At the r2SCAN level, Rb4V6O12(TeO6)(TeO3)2 (space group R-3c) shows a volume of the conventional unit cell (hexagonal axes) of 3654 Å³, a number of atoms in the cell of 222 and a volume per atom of 16.46 Å³. According to r2SCAN, Mg5ZnSb4 (space group I2_12_12_1, orthorhombic) has a volume of the conventional unit cell of 2282 Å³ and a number of formula units Z of 8. According to r2SCANh, 1T-VSe2 (space group P-3m1, trigonal) has a volume of the conventional unit cell (3 atoms) of 66.00 Å³. At the HSE06+D3 level, orthorhombic GeS (space group Pnma, orthorhombic) (remark: D3 may have made this false) shows a volume of the conventional unit cell (8 atoms) of 169.8 Å³ and a volume per atom of 21.22 Å³. According to HSE06, TiMoN2 (space group Pmmn, orthorhombic) has a volume of the conventional unit cell (8 atoms) of 75.68 Å³ and a volume per atom of 9.460 Å³. At the PET-OMat-S (machine-learned potential) level, MnCoPd2 (space group C2/m, monoclinic) shows a volume of the conventional unit cell of 112.4 Å³ and a number of formula units Z of 2. According to PET-MAD-S 1.6 (machine-learned potential), Cs4H2FBr (space group Pmmm, orthorhombic) has a volume of the conventional unit cell (Z = 1) of 288.2 Å³. At the r2SCAN level, Li4PaS5 (space group I4/m, tetragonal) shows a volume of the conventional unit cell (Z = 2) of 373.4 Å³ and a volume per atom of 18.67 Å³. At the SevenNet-0+D3(BJ) (machine-learned potential) level, Na5HCl4 (space group C2/m, monoclinic) shows a volume of the conventional unit cell (Z = 2) of 411.0 Å³. At the r2SCAN level, CsNO2 (space group Cmcm, orthorhombic) shows a volume of the conventional unit cell (Z = 4) of 333.1 Å³. According to r2SCAN, Y5MgAg4 (space group P4/mmm) has a volume of the conventional unit cell of 245.7 Å³, a number of formula units Z of 1 and a volume per atom of 24.57 Å³. At the r2SCAN level, Ru5Os3PdPt (space group R3m) shows a volume of the conventional unit cell (hexagonal axes, Z = 3) of 419.1 Å³.